Q: What does r²SCAN+U give for tetragonal K<sub>2</sub>NiWO<sub>2</sub>(PO<sub>4</sub>)<sub>2</sub> (P4<sub>1</sub>2<sub>1</sub>2, #92)?
A: The formation enthalpy is -2.4 eV per atom.